Hg2SO4 (space group P2/c) by PET-MAD (a learned potential that was trained on r2SCAN), at its own relaxed structure and not DFT's => unit cell volume (14 atoms) 237.6 Å³
WSeS (space group P-3m1) by r2SCAN+D4 => unit cell volume 116.9 Å³, number of atoms in the cell 6
Ag2AsS3 (space group Imm2) by LDA => unit cell volume (12 atoms) 250.1 Å³
CoPtSi2 (space group Pmc2_1) by SevenNet-l3i5 (machine-learned potential) => unit cell volume 107.8 Å³, number of atoms in the cell 8, volume per atom 13.47 Å³
Ba2OsAlO6 (space group Fm-3m) by r2SCAN (remark: not the ground state) => unit cell volume (40 atoms) 495.7 Å³, volume per atom 12.39 Å³
SrCuScTe3 (space group Cmcm) by r2SCAN+rVV10 => unit cell volume 660.0 Å³, number of atoms in the cell 24, volume per atom 27.50 Å³
rhombohedral Al4C3 (space group R-3m) by CHGNet 0.3.0 (machine-learned potential) => unit cell volume (hexagonal axes, 21 atoms) 244.8 Å³
PtCoO2 (space group R-3m) by r2SCAN => unit cell volume (hexagonal axes) 123.3 Å³, number of atoms in the cell 12
LaYAl2O6 (space group Pmc2_1) by HSE06 => unit cell volume (Z = 2) 210.8 Å³
KCdCl3 (space group Pm-3m) by PBE => unit cell volume (Z = 1) 144.0 Å³
KICl2 (space group C2/c) by PBEsol => unit cell volume 598.4 Å³, number of formula units Z 4
LiCaZn4Ga2Al2 (space group C222) by HSE06 => unit cell volume 374.5 Å³, number of atoms in the cell 20